{"formula": "SrHfV₂O₈", "sg": "C2/m, No. 12", "case": "(001) slab, half a plane of Sr termination above O, from the bulk band edges", "xc": "r2SCAN", "surface ionization potential (IP) [eV]": 5.72}